TiNb3O6 (R-3, rhombohedral)
functional: r2SCAN
unit cell volume (hexagonal axes, Z = 6): 784.2 Å³

K2ScTcO6 (Fm-3m, cubic)
functional: r2SCAN
unit cell volume (40 atoms): 506.4 Å³

VSn (I4/mmm, tetragonal)
functional: LAK
unit cell volume: 159.6 Å³
number of atoms in the cell: 8
volume per atom: 19.95 Å³

AgCuAu (I4mm, tetragonal)
functional: LAK
unit cell volume: 101.6 Å³
number of formula units Z: 2

La3CuSnSe7 (P63, hexagonal)
functional: MACE-MPA-0 (machine-learned potential)
unit cell volume (24 atoms): 644.1 Å³

K3BiSe3 (P213, cubic)
functional: r2SCAN+rVV10
unit cell volume (28 atoms): 908.6 Å³
volume per atom: 32.45 Å³

NaTaO3 (sodium tantalate) (R3c, rhombohedral)
functional: PBEsol
unit cell volume (hexagonal axes, 30 atoms): 355.7 Å³

MgMoN2 (R-3m, rhombohedral)
functional: HSE06
unit cell volume (hexagonal axes, Z = 3): 116.2 Å³

NiRhPdGa (F-43m, cubic)
functional: OFR2
unit cell volume: 208.6 Å³
number of formula units Z: 4
volume per atom: 13.04 Å³

InGaAl2N4 (Cm, monoclinic)
functional: MACE-MPA-0 (machine-learned potential)
unit cell volume: 193.0 Å³
number of formula units Z: 2

PbCrF6 (Fm-3m, cubic)
functional: PBEsol
unit cell volume (32 atoms): 614.3 Å³
volume per atom: 19.20 Å³

Pt2CuGa (P4/mmm, tetragonal)
functional: HSE06
unit cell volume: 56.11 Å³
number of atoms in the cell: 4

SnGe7 (Pmm2, orthorhombic)
functional: PET-OMat-S (machine-learned potential)
unit cell volume: 203.6 Å³
number of atoms in the cell: 8

SnTa2O6 (P-31m, trigonal)
functional: r2SCAN+rVV10
unit cell volume: 124.6 Å³
number of formula units Z: 1

beta-yttrium fluoride
functional: MACE-MPA-0 (a learned potential that was trained on PBE), at its own relaxed structure and not DFT's
unit cell volume: 209.3 Å³
number of atoms in the cell: 16

BaH2GeO4 (I-42d, tetragonal)
functional: PBEsol
unit cell volume: 400.5 Å³
number of atoms in the cell: 32

Ti3TeO5 (P31m, trigonal)
functional: HSE06+D3
unit cell volume (9 atoms): 150.3 Å³
volume per atom: 16.70 Å³

La4BBrCl4 (C2/m)
functional: PBEsol
unit cell volume: 596.6 Å³
number of atoms in the cell: 20

Ti4Ir7Ge6 (Im-3m, cubic)
functional: PET-OMat-S (machine-learned potential)
unit cell volume: 526.1 Å³
number of formula units Z: 2

C11H7N (P21)
functional: r2SCAN+D3(BJ)-ATM
unit cell volume: 378.3 Å³
number of atoms in the cell: 38

ZnHg2SSe2 (Cmc21, orthorhombic)
functional: r2SCAN
unit cell volume: 620.9 Å³
number of formula units Z: 4
volume per atom: 25.87 Å³

Ga3PSb2 (P3m1, trigonal)
functional: SevenNet-0 (machine-learned potential)
unit cell volume: 160.2 Å³
number of formula units Z: 1

Pt (platinum) (Fm-3m, cubic)
functional: WC
unit cell volume (4 atoms): 60.48 Å³

LaFeCuAl5 (Imm2, orthorhombic)
functional: HSE06
unit cell volume (16 atoms): 278.1 Å³

La2SnTe7 (Cmmm, orthorhombic)
functional: vdW-DF-cx
unit cell volume (20 atoms): 633.8 Å³
volume per atom: 31.69 Å³

Nb2MnPt9 (P4/mmm, tetragonal)
functional: PET-OMat-S (machine-learned potential)
unit cell volume: 189.5 Å³
number of formula units Z: 1

Ca3La2Pd2 (C2/c)
functional: r2SCAN
unit cell volume (Z = 4): 873.3 Å³

KBa2AlTe4 (I-42m)
functional: r2SCAN
unit cell volume (16 atoms): 589.3 Å³

A15 Mo3Ge (Pm-3n)
functional: HSE06
unit cell volume (8 atoms): 118.5 Å³

MgRuRhSb (P4/nmm)
functional: r2SCAN+rVV10
unit cell volume (Z = 2): 122.2 Å³
volume per atom: 15.28 Å³

Cu2Be2O5 (C2)
functional: r2SCAN
unit cell volume: 1169 Å³
number of atoms in the cell: 126

W8Re (I4/mmm)
functional: SCAN+rVV10
unit cell volume (Z = 2): 278.7 Å³